Calculated properties

At the r2SCAN level, CrAuAl2 intermetallic (#123) shows an energy above the convex hull of 76 meV atom⁻¹, an E_coh per atom of 3.81 eV/atom, a Fermi-level density of states of 0.33 per eV per atom, a band-structure Sommerfeld coefficient γ_band of 3.08 mJ/(mol K²), a crystal density of 8.36 g/cc and a spin-orbit-corrected formation energy per atom of -0.309 eV/atom.

According to r2SCAN, LaRh2P2 (lanthanum rhodium phosphide) (#129) has an energy above the convex hull of 2 meV atom⁻¹, an E_coh per atom of 5.55 eV/atom, a Fermi-level density of states of 0.50 per eV per atom, a band-structure Sommerfeld coefficient γ_band of 5.95 mJ/(mol K²) and a crystal density of 7.96 g/cc.

According to r2SCAN, Sc2MgB6 (scandium magnesium boride) (#191) has an energy above the convex hull of 0.0 meV atom⁻¹, an E_coh per atom of 5.88 eV/atom, a Fermi-level density of states of 0.18 per eV per atom, a band-structure Sommerfeld coefficient γ_band of 3.78 mJ/(mol K²) and a crystal density of 3.34 g/cc.

At the r²SCAN+rVV10 level, K2Zn3SnAs4 (potassium zinc tin arsenide) (#8) shows an energy above the convex hull of 3 meV atom⁻¹, an E_coh per atom of 2.71 eV/atom, a Fermi-level density of states of 0.012 per eV per atom, a band-structure Sommerfeld coefficient γ_band of 0.3 mJ/(mol K²), a crystal density of 4.68 g/cc and a spin-orbit-corrected formation energy per atom of -0.451 eV/atom.